Formula & Symmetry & Method & Density of states within about 0.2 eV of the Fermi level [states/eV per atom] & Spin polarisation near the Fermi level [%] & Largest spin moment on one atom [μB] \\
\hline
Ni7Ir & P4/mmm & r²SCAN & 1.199 & -65.19 & 0.810 \\